DFT results

Tb2O2Te (I4/mmm) was studied in HSE06 hybrid DFT, where its electrical conductivity per relaxation time σ/τ of the undoped material at 900 K equals 0.00043 ×10¹⁸ per Ω m s.
chalcopyrite-type ZnSnSb₂ was studied in r2SCAN + SOC (remark: The undoped crystal's own electrons and holes change the coefficient by 10 μV/K or more up to 10¹⁸ per cm³ at 300 K, up to 10¹⁹ at 600 K and up to 10²⁰ at 900 K, and the second set's often at heavier doping and lower temperature too. Those values, of which some even have their sign reversed, hang on the gap, and on giving electrons and holes the same relaxation time. r2SCAN usually makes a gap too narrow), where its electrical conductivity per relaxation time σ/τ of the undoped material at 300 K equals 0.18 ×10¹⁸ per Ω m s, its electrical conductivity per relaxation time σ/τ of the undoped material at 600 K equals 0.93 ×10¹⁸ per Ω m s and its electrical conductivity per relaxation time σ/τ of the undoped material at 900 K equals 2.9 ×10¹⁸ per Ω m s.
Within r2SCAN + SOC, cuprostibite (Cu₂Sb) (remark: The undoped crystal's own electrons and holes change the coefficient by 10 μV/K or more up to 10²¹ per cm³ at 300 K, up to 10²¹ at 600 K and up to 10²¹ at 900 K, and the second set's often at heavier doping and lower temperature too. Those values hang on the overlap, and on giving electrons and holes the same relaxation time. r2SCAN can close a real gap) is found to have an electrical conductivity per relaxation time σ/τ of the undoped material at 300 K of 820 ×10¹⁸ per Ω m s, an electrical conductivity per relaxation time σ/τ of the undoped material at 600 K of 820 ×10¹⁸ per Ω m s and an electrical conductivity per relaxation time σ/τ of the undoped material at 900 K of 820 ×10¹⁸ per Ω m s.
Within r2SCAN + SOC, Ba₃Zn₂As₄ (C2/m) (remark: The undoped crystal's own electrons and holes change the coefficient by 10 μV/K or more up to 10²⁰ per cm³ at 300 K, up to 10²⁰ at 600 K and up to 10²⁰ at 900 K, and the second set's often at heavier doping and lower temperature too. Those values, of which some even have their sign reversed, hang on the overlap, and on giving electrons and holes the same relaxation time. r2SCAN can close a real gap. HSE06 gives these bands no gap) is found to have an electrical conductivity divided by relaxation time (undoped, third-best conducting axis, 300 K) of 0.66 ×10¹⁸ per Ω m s, an electrical conductivity divided by relaxation time (undoped, third-best conducting axis, 600 K) of 0.74 ×10¹⁸ per Ω m s and an electrical conductivity divided by relaxation time (undoped, third-best conducting axis, 900 K) of 0.84 ×10¹⁸ per Ω m s.
Within r2SCAN + SOC, Y₂CH₂ (P3̄m1) (remark: The undoped crystal's own electrons and holes change the coefficient by 10 μV/K or more up to 10²⁰ per cm³ at 300 K, up to 10²⁰ at 600 K and up to 10²⁰ at 900 K, and the second set's often at heavier doping and lower temperature too. Those values, of which some even have their sign reversed, hang on the overlap, and on giving electrons and holes the same relaxation time. r2SCAN can close a real gap. HSE06 gives these bands no gap) is found to have an intrinsic a-axis conductivity per unit relaxation time (σa/τ) at T = 300 K of 25 ×10¹⁸ per Ω m s, an intrinsic a-axis conductivity per unit relaxation time (σa/τ) at T = 600 K of 26 ×10¹⁸ per Ω m s, an intrinsic a-axis conductivity per unit relaxation time (σa/τ) at T = 900 K of 28 ×10¹⁸ per Ω m s, an intrinsic c-axis conductivity normalised by the relaxation time τ at 300 K of 36 ×10¹⁸ per Ω m s, an intrinsic c-axis conductivity normalised by the relaxation time τ at 600 K of 38 ×10¹⁸ per Ω m s and an intrinsic c-axis conductivity normalised by the relaxation time τ at 900 K of 42 ×10¹⁸ per Ω m s.
ordered BaTe₀.₅Se₂.₅ (Cm) was studied in HSE06 + SOC, where its relaxation-time-normalized electrical conductivity of the undoped crystal along its most conductive axis at 600 K equals 0.00082 ×10¹⁸ per Ω m s, its relaxation-time-normalized electrical conductivity of the undoped crystal along its most conductive axis at 900 K equals 0.038 ×10¹⁸ per Ω m s, its undoped electrical conductivity normalised by relaxation time τ (second principal axis, 600 K) equals 0.00057 ×10¹⁸ per Ω m s, its undoped electrical conductivity normalised by relaxation time τ (second principal axis, 900 K) equals 0.031 ×10¹⁸ per Ω m s, its electrical conductivity divided by relaxation time (undoped, third-best conducting axis, 600 K) equals 4.8e-05 ×10¹⁸ per Ω m s and its electrical conductivity divided by relaxation time (undoped, third-best conducting axis, 900 K) equals 0.0026 ×10¹⁸ per Ω m s.
Within r2SCAN + SOC, BiCuO2 (P21/m) (remark: The undoped crystal's own electrons and holes change the coefficient by 10 μV/K or more up to 10¹⁹ per cm³ at 900 K, and the second set's often at heavier doping and lower temperature too. Those values, of which some even have their sign reversed, hang on the gap, and on giving electrons and holes the same relaxation time. r2SCAN usually makes a gap too narrow. HSE06 gives these bands a gap of 1.75 eV) is found to have an electrical conductivity per relaxation time σ/τ of the undoped material at 600 K of 0.00094 ×10¹⁸ per Ω m s and an electrical conductivity per relaxation time σ/τ of the undoped material at 900 K of 0.037 ×10¹⁸ per Ω m s.
BeZnSi₂P₄ (I4̄) was studied in HSE06 + SOC, where its intrinsic a-axis conductivity per unit relaxation time (σa/τ) at T = 900 K equals 7e-05 ×10¹⁸ per Ω m s and its intrinsic c-axis conductivity normalised by the relaxation time τ at 900 K equals 7e-05 ×10¹⁸ per Ω m s.
CrB-type VB was studied in HSE06 + SOC, where its intrinsic c-axis conductivity normalised by the relaxation time τ at 300 K equals 400 ×10¹⁸ per Ω m s, its intrinsic c-axis conductivity normalised by the relaxation time τ at 600 K equals 390 ×10¹⁸ per Ω m s and its intrinsic c-axis conductivity normalised by the relaxation time τ at 900 K equals 390 ×10¹⁸ per Ω m s.
Within HSE06 + SOC, ordered Cd₀.₅Zn₀.₅Se (R3m) is found to have an intrinsic a-axis conductivity per unit relaxation time (σa/τ) at T = 900 K of 0.00022 ×10¹⁸ per Ω m s and an intrinsic c-axis conductivity normalised by the relaxation time τ at 900 K of 0.00019 ×10¹⁸ per Ω m s.
AgSn₂As₃ (Cc) was studied in r2SCAN + SOC (remark: The undoped crystal's own electrons and holes change the coefficient by 10 μV/K or more up to 10¹⁹ per cm³ at 300 K, up to 10²⁰ at 600 K and up to 10²⁰ at 900 K, and the second set's often at heavier doping and lower temperature too. Those values, of which some even have their sign reversed, hang on the overlap, and on giving electrons and holes the same relaxation time. r2SCAN can close a real gap. HSE06 gives these bands a gap of 0.04 eV), where its relaxation-time-normalized electrical conductivity of the undoped crystal along its most conductive axis at 300 K equals 5.6 ×10¹⁸ per Ω m s, its relaxation-time-normalized electrical conductivity of the undoped crystal along its most conductive axis at 600 K equals 11 ×10¹⁸ per Ω m s, its relaxation-time-normalized electrical conductivity of the undoped crystal along its most conductive axis at 900 K equals 19 ×10¹⁸ per Ω m s, its undoped electrical conductivity normalised by relaxation time τ (second principal axis, 300 K) equals 2.3 ×10¹⁸ per Ω m s, its undoped electrical conductivity normalised by relaxation time τ (second principal axis, 600 K) equals 5.0 ×10¹⁸ per Ω m s and its undoped electrical conductivity normalised by relaxation time τ (second principal axis, 900 K) equals 9.0 ×10¹⁸ per Ω m s.
Within r2SCAN + SOC, SrAg2SiSe2S2 (C2) (remark: The undoped crystal's own electrons and holes change the coefficient by 10 μV/K or more up to 10¹⁸ per cm³ at 900 K, and the second set's often at heavier doping and lower temperature too. Those values hang on the gap, and on giving electrons and holes the same relaxation time. r2SCAN usually makes a gap too narrow. HSE06 gives these bands a gap of 1.35 eV) is found to have a relaxation-time-normalized electrical conductivity of the undoped crystal along its most conductive axis at 600 K of 0.00083 ×10¹⁸ per Ω m s, a relaxation-time-normalized electrical conductivity of the undoped crystal along its most conductive axis at 900 K of 0.024 ×10¹⁸ per Ω m s, an undoped electrical conductivity normalised by relaxation time τ (second principal axis, 600 K) of 0.00062 ×10¹⁸ per Ω m s, an undoped electrical conductivity normalised by relaxation time τ (second principal axis, 900 K) of 0.018 ×10¹⁸ per Ω m s, an electrical conductivity divided by relaxation time (undoped, third-best conducting axis, 600 K) of 0.00034 ×10¹⁸ per Ω m s and an electrical conductivity divided by relaxation time (undoped, third-best conducting axis, 900 K) of 0.0099 ×10¹⁸ per Ω m s.
beta-RuP₄ was studied in r2SCAN + SOC (remark: The undoped crystal's own electrons and holes change the coefficient by 10 μV/K or more up to 10¹⁸ per cm³ at 900 K, and the second set's often at heavier doping and lower temperature too. Those values hang on the gap, and on giving electrons and holes the same relaxation time. r2SCAN usually makes a gap too narrow. HSE06 gives these bands a gap of 1.92 eV), where its electrical conductivity per relaxation time σ/τ of the undoped material at 900 K equals 0.0042 ×10¹⁸ per Ω m s.
Within r2SCAN + SOC, ordered W₀.₅Mo₀.₅S₂ (Amm2) (remark: The undoped crystal's own electrons and holes change the coefficient by 10 μV/K or more up to 10¹⁸ per cm³ at 900 K, and the second set's often at heavier doping and lower temperature too. Those values hang on the gap, and on giving electrons and holes the same relaxation time. r2SCAN usually makes a gap too narrow. HSE06 gives these bands a gap of 1.49 eV) is found to have an intrinsic a-axis conductivity per unit relaxation time (σa/τ) at T = 600 K of 0.00023 ×10¹⁸ per Ω m s, an intrinsic a-axis conductivity per unit relaxation time (σa/τ) at T = 900 K of 0.015 ×10¹⁸ per Ω m s, an intrinsic electrical conductivity in the b direction divided by the relaxation time at 600 K of 0.00016 ×10¹⁸ per Ω m s, an intrinsic electrical conductivity in the b direction divided by the relaxation time at 900 K of 0.0098 ×10¹⁸ per Ω m s, an intrinsic c-axis conductivity normalised by the relaxation time τ at 600 K of 0.00021 ×10¹⁸ per Ω m s and an intrinsic c-axis conductivity normalised by the relaxation time τ at 900 K of 0.013 ×10¹⁸ per Ω m s.
Within HSE06 + SOC, BaYAuTe₂Se (Cmcm) is found to have an intrinsic a-axis conductivity per unit relaxation time (σa/τ) at T = 600 K of 5.6e-05 ×10¹⁸ per Ω m s, an intrinsic a-axis conductivity per unit relaxation time (σa/τ) at T = 900 K of 0.0047 ×10¹⁸ per Ω m s, an intrinsic electrical conductivity in the b direction divided by the relaxation time at 600 K of 2.4e-05 ×10¹⁸ per Ω m s, an intrinsic electrical conductivity in the b direction divided by the relaxation time at 900 K of 0.0021 ×10¹⁸ per Ω m s, an intrinsic c-axis conductivity normalised by the relaxation time τ at 600 K of 1.8e-05 ×10¹⁸ per Ω m s and an intrinsic c-axis conductivity normalised by the relaxation time τ at 900 K of 0.0015 ×10¹⁸ per Ω m s.
Within r2SCAN + SOC, Ba₂GaSbO (P2₁/m) (remark: The undoped crystal's own electrons and holes change the coefficient by 10 μV/K or more up to 10¹⁹ per cm³ at 600 K and up to 10²⁰ at 900 K, and the second set's often at heavier doping and lower temperature too. Those values, of which some even have their sign reversed, hang on the gap, and on giving electrons and holes the same relaxation time. r2SCAN usually makes a gap too narrow. HSE06 gives these bands a gap of 0.51 eV) is found to have a relaxation-time-normalized electrical conductivity of the undoped crystal along its most conductive axis at 300 K of 0.0036 ×10¹⁸ per Ω m s, a relaxation-time-normalized electrical conductivity of the undoped crystal along its most conductive axis at 600 K of 0.30 ×10¹⁸ per Ω m s, a relaxation-time-normalized electrical conductivity of the undoped crystal along its most conductive axis at 900 K of 1.6 ×10¹⁸ per Ω m s, an undoped electrical conductivity normalised by relaxation time τ (second principal axis, 300 K) of 0.0019 ×10¹⁸ per Ω m s, an undoped electrical conductivity normalised by relaxation time τ (second principal axis, 600 K) of 0.16 ×10¹⁸ per Ω m s and an undoped electrical conductivity normalised by relaxation time τ (second principal axis, 900 K) of 0.80 ×10¹⁸ per Ω m s.
Within HSE06 + SOC, ScSbTe₃ (Pnma) is found to have an intrinsic a-axis conductivity per unit relaxation time (σa/τ) at T = 600 K of 0.00028 ×10¹⁸ per Ω m s, an intrinsic a-axis conductivity per unit relaxation time (σa/τ) at T = 900 K of 0.0083 ×10¹⁸ per Ω m s, an intrinsic electrical conductivity in the b direction divided by the relaxation time at 600 K of 0.0015 ×10¹⁸ per Ω m s, an intrinsic electrical conductivity in the b direction divided by the relaxation time at 900 K of 0.055 ×10¹⁸ per Ω m s, an intrinsic c-axis conductivity normalised by the relaxation time τ at 600 K of 0.00031 ×10¹⁸ per Ω m s and an intrinsic c-axis conductivity normalised by the relaxation time τ at 900 K of 0.0090 ×10¹⁸ per Ω m s.
CuInP₂Se₆ (P3̄1c) was studied in r2SCAN + SOC (remark: The undoped crystal's own electrons and holes change the coefficient by 10 μV/K or more up to 10¹⁹ per cm³ at 600 K and up to 10²⁰ at 900 K, and the second set's often at heavier doping and lower temperature too. Those values, of which some even have their sign reversed, hang on the gap, and on giving electrons and holes the same relaxation time. r2SCAN usually makes a gap too narrow), where its intrinsic a-axis conductivity per unit relaxation time (σa/τ) at T = 300 K equals 0.00015 ×10¹⁸ per Ω m s, its intrinsic a-axis conductivity per unit relaxation time (σa/τ) at T = 600 K equals 0.079 ×10¹⁸ per Ω m s, its intrinsic a-axis conductivity per unit relaxation time (σa/τ) at T = 900 K equals 0.75 ×10¹⁸ per Ω m s, its intrinsic c-axis conductivity normalised by the relaxation time τ at 300 K equals 7.7e-05 ×10¹⁸ per Ω m s, its intrinsic c-axis conductivity normalised by the relaxation time τ at 600 K equals 0.041 ×10¹⁸ per Ω m s and its intrinsic c-axis conductivity normalised by the relaxation time τ at 900 K equals 0.38 ×10¹⁸ per Ω m s.
Within r2SCAN + SOC, SnS₂ (R3̄m) is found to have an intrinsic a-axis conductivity per unit relaxation time (σa/τ) at T = 900 K of 0.0017 ×10¹⁸ per Ω m s and an intrinsic c-axis conductivity normalised by the relaxation time τ at 900 K of 0.00073 ×10¹⁸ per Ω m s.
Within r2SCAN + SOC, Ca2GaGeP (P21/m) (remark: The undoped crystal's own electrons and holes change the coefficient by 10 μV/K or more up to 10¹⁹ per cm³ at 300 K, up to 10¹⁹ at 600 K and up to 10²⁰ at 900 K, and the second set's often at heavier doping and lower temperature too. Those values hang on the gap, and on giving electrons and holes the same relaxation time. r2SCAN usually makes a gap too narrow. HSE06 gives these bands a gap of 0.34 eV) is found to have a relaxation-time-normalized electrical conductivity of the undoped crystal along its most conductive axis at 300 K of 1.4 ×10¹⁸ per Ω m s, a relaxation-time-normalized electrical conductivity of the undoped crystal along its most conductive axis at 600 K of 7.6 ×10¹⁸ per Ω m s, a relaxation-time-normalized electrical conductivity of the undoped crystal along its most conductive axis at 900 K of 17 ×10¹⁸ per Ω m s, an undoped electrical conductivity normalised by relaxation time τ (second principal axis, 300 K) of 0.29 ×10¹⁸ per Ω m s, an undoped electrical conductivity normalised by relaxation time τ (second principal axis, 600 K) of 1.4 ×10¹⁸ per Ω m s and an undoped electrical conductivity normalised by relaxation time τ (second principal axis, 900 K) of 2.8 ×10¹⁸ per Ω m s.
Within r2SCAN + SOC, CuSi₂P₃ (Cc) (remark: The undoped crystal's own electrons and holes change the coefficient by 10 μV/K or more up to 10¹⁸ per cm³ at 600 K and up to 10¹⁹ at 900 K, and the second set's often at heavier doping and lower temperature too. Those values, of which some even have their sign reversed, hang on the gap, and on giving electrons and holes the same relaxation time. r2SCAN usually makes a gap too narrow. HSE06 gives these bands a gap of 0.98 eV) is found to have a relaxation-time-normalized electrical conductivity of the undoped crystal along its most conductive axis at 300 K of 0.00034 ×10¹⁸ per Ω m s, a relaxation-time-normalized electrical conductivity of the undoped crystal along its most conductive axis at 600 K of 0.14 ×10¹⁸ per Ω m s, a relaxation-time-normalized electrical conductivity of the undoped crystal along its most conductive axis at 900 K of 1.3 ×10¹⁸ per Ω m s, an undoped electrical conductivity normalised by relaxation time τ (second principal axis, 300 K) of 8.1e-05 ×10¹⁸ per Ω m s, an undoped electrical conductivity normalised by relaxation time τ (second principal axis, 600 K) of 0.033 ×10¹⁸ per Ω m s and an undoped electrical conductivity normalised by relaxation time τ (second principal axis, 900 K) of 0.37 ×10¹⁸ per Ω m s.
Within r2SCAN + SOC, BaMg2P2 (P-3m1) is found to have an intrinsic a-axis conductivity per unit relaxation time (σa/τ) at T = 900 K of 0.0024 ×10¹⁸ per Ω m s and an intrinsic c-axis conductivity normalised by the relaxation time τ at 900 K of 0.00088 ×10¹⁸ per Ω m s.
Within HSE06 + SOC, K2PdSe2 (Immm) is found to have an electrical conductivity per relaxation time σ/τ of the undoped material at 900 K of 0.00097 ×10¹⁸ per Ω m s.
Within r2SCAN + SOC, BaCaMgSbP (Cmc21) (remark: The undoped crystal's own electrons and holes change the coefficient by 10 μV/K or more up to 10¹⁸ per cm³ at 900 K, and the second set's often at heavier doping and lower temperature too. Those values hang on the gap, and on giving electrons and holes the same relaxation time. r2SCAN usually makes a gap too narrow. HSE06 gives these bands a gap of 1.19 eV) is found to have an electrical conductivity per relaxation time σ/τ of the undoped material at 600 K of 0.00042 ×10¹⁸ per Ω m s and an electrical conductivity per relaxation time σ/τ of the undoped material at 900 K of 0.017 ×10¹⁸ per Ω m s.